DFT results

r2SCAN+rVV10 gives Li2TcBr6 (space group R-3) a conventional cell volume (hexagonal axes, Z = 3) of 680.1 Å³.
r2SCAN+rVV10 gives RbNaPuS3 (space group P21/m) a conventional cell volume (12 atoms) of 324.4 Å³ and a volume per atom of 27.03 Å³.
DFT (PBEsol) gives Sc3RhNi2Si3 (space group Amm2) a cell volume V (18 atoms) of 265.2 Å³.
r2SCAN meta-GGA gives alpha-V4As3 (space group Cmcm) a unit cell volume of 859.6 Å³, a number of formula units Z of 8 and a volume per atom of 15.35 Å³.
HSE06 hybrid DFT predicts that LaMnSi (space group Pnma) has a cell volume of 273.5 Å³ and a number of formula units Z of 4.
r2SCAN meta-GGA gives MgRuGe (space group P4/nmm) a unit cell volume (6 atoms) of 103.4 Å³.
MACE-MPA-0 (machine-learned potential) predicts that TaAu3Zn2 (space group P4/mmm) has a volume of the unit cell (6 atoms) of 99.05 Å³.
DFT (PBEsol) gives PbSn2CdS4 (space group P2/m) a conventional cell volume of 186.0 Å³, a number of atoms in the cell of 8 and a volume per atom of 23.25 Å³.